DFT results

formula	space group	theory	result
Sr2LaSi6	P6/mmm	DFT-PBEsol	unit cell volume (9 atoms) 195.0 Å³; volume per atom 21.66 Å³
NaMg2InTe4	Pmn21	r2SCAN+rVV10	conventional cell volume 568.5 Å³; number of atoms in the cell 16
Ag2CdHfSe2Te2	Fmm2	PBE0	volume of the unit cell (Z = 4) 987.3 Å³
SrLa2Zn3	No. 123	N12	unit cell volume 161.4 Å³; number of formula units Z 1; volume per atom 26.91 Å³
CsTaN2Br6	No. 160	r2SCAN+rVV10	unit cell volume (hexagonal axes, Z = 3) 917.1 Å³
SrCaO2	R-3m	rigid-ion Morse (force field)	cell volume (hexagonal axes) 182.4 Å³; number of atoms in the cell 12; volume per atom 15.20 Å³
TiNb3B4	No. 25	vdW-DF3-opt1	unit-cell volume (8 atoms) 88.56 Å³; volume per atom 11.07 Å³
NaLaNb2O6	No. 123	DFT-PBEsol	unit cell volume 126.9 Å³; number of atoms in the cell 10
hexagonal WC	P-6m2	RPBE	unit cell volume 21.28 Å³; number of atoms in the cell 2
Rb6OTe2	No. 225	N12	unit cell volume (36 atoms) 1391 Å³; volume per atom 38.64 Å³
Ba2OTe	P4/nmm	DFT-HSE06	unit cell volume (8 atoms) 257.0 Å³; volume per atom 32.12 Å³
Ca2PbBr6	No. 12	r2SCAN+rVV10	volume of the unit cell (Z = 2) 599.0 Å³
CoNi2Pt3Cu6	No. 12	DFT-PBEsol	unit cell volume 295.5 Å³; number of atoms in the cell 24; volume per atom 12.31 Å³
SbGa2AlN4	No. 111	SevenNet-l3i5 (machine-learned potential)	volume of the conventional unit cell (8 atoms) 104.3 Å³
ScNi	No. 221	DFT-PBE	cell volume (2 atoms) 31.82 Å³
Sr2TeI2	No. 166	HSE06+D3	conventional cell volume (hexagonal axes, 15 atoms) 595.1 Å³
MgCdGe2O4	P4mm	DFT-PBEsol	volume of the unit cell (8 atoms) 120.6 Å³
ScSb3Se6	No. 160	rVV10	cell volume V (hexagonal axes, Z = 3) 821.3 Å³; volume per atom 27.38 Å³
Mg2AlSbN4	No. 31	SevenNet-l3i5+D3(BJ) (machine-learned potential)	unit cell volume (16 atoms) 200.7 Å³; volume per atom 12.55 Å³
Pt5Cu7	No. 8	DFT-r2SCAN	cell volume 317.4 Å³; number of formula units Z 2
2H-barium nickelate	-	PBEsol+U	unit-cell volume 125.9 Å³; number of formula units Z 2; volume per atom 12.59 Å³
inverse perovskite Sc3InC	-	DFT-r2SCAN	volume of the conventional unit cell (5 atoms) 93.74 Å³; volume per atom 18.75 Å³
stannous oxide (SnO)	No. 225	DFT-r2SCAN	cell volume V 130.8 Å³; number of atoms in the cell 8
BaSr3Ag4Bi4	P-3m1	r2SCAN+rVV10	unit-cell volume (12 atoms) 363.4 Å³; volume per atom 30.28 Å³
B2 WMo	-	SevenNet-l3i5 (machine-learned potential)	unit cell volume (2 atoms) 32.07 Å³
V2ZnN	No. 194	DFT-r2SCAN	conventional cell volume (8 atoms) 92.88 Å³
Ca2ZnAsP	No. 36	DFT-r2SCAN	unit cell volume (Z = 4) 454.8 Å³
Al3AsS3	No. 8	DFT-r2SCAN	unit cell volume (Z = 2) 314.4 Å³
Ta5Mo	Cmmm	DFT-HSE06	unit cell volume 211.5 Å³; number of formula units Z 2
KNa2Cl3	No. 164	PBEsol0	unit cell volume (6 atoms) 146.2 Å³
Pd3Au2Bi	P-3m1	DFT-r2SCAN	volume of the unit cell 105.0 Å³; number of formula units Z 1; volume per atom 17.50 Å³
pyrope garnet Mg3Al2Si3O12	-	r2SCAN0	cell volume (Z = 8) 1474 Å³